DFT results

In3Ba2Ge2 (space group No. 12)
functional: DFT (r2SCAN)
electron occupation of the 4s subshell per germanium atom: 1.5
EF-referenced center of mass of the occupied Ge 4s partial DOS: -8.09 eV
electron occupation of the 4p subshell per germanium atom: 3.2
EF-referenced center of mass of the occupied Ge 4p partial DOS: -2.33 eV

CuAu(101) in contact with 4H-type SiC(10−10)
functional: r2SCAN+rVV10
interfacial distance: 1.72 angstrom

Pt(111) in contact with diamond-type C(111)
functional: r2SCAN+rVV10
remark: this method failed its lab check
reversible work per unit area to separate the interface into two free surfaces: 2.08 J/m2
work of adhesion (capped at twice the metal surface energy): 2.08 J/m2
wetting angle θ: 91 deg
lab value: Pt on C (graphite): work of adhesion = 2.19 J/m² (2073 K, liquid metal, carbon-free melt, non-equilibrium contact)

MoAlLaO6 (space group No. 149)
functional: DFT (r2SCAN)
remark: has imaginary modes
wavenumber of the most imaginary phonon mode: -40 cm-1
high-frequency edge of the phonon DOS: 798 cm-1

Pd3K8H8 (space group No. 12)
functional: DFT (r2SCAN)
energy above the convex hull: 36 meV per atom
cohesive energy: 2.26 eV atom⁻¹
ρ: 2.55 g/cm³

Bi14O16(SeO4)5 (space group C2), N on O's site, site 4c at 0.19 0.76 0.95
functional: r2SCAN with HSE06 band edges
number of unpaired electrons in the +1 charge state: 0.00
number of unpaired electrons in the 0 charge state: 1
number of unpaired electrons in the -1 charge state: 0.00

CaPdSi (space group P4/nmm)
functional: MACE-MPA-0 (machine-learned potential)
remark: without LO-TO splitting
highest phonon wavenumber at q = 0 (without LO–TO splitting): 252 cm-1

wurtzite zinc(II) oxide (space group No. 186), Cu_Zn–Li_i
functional: PBE0
pairing energy (positive means attraction) for Cu_Zn⁰ + Li_i⁺ -> (Cu_Zn–Li_i)⁺: 0.16 eV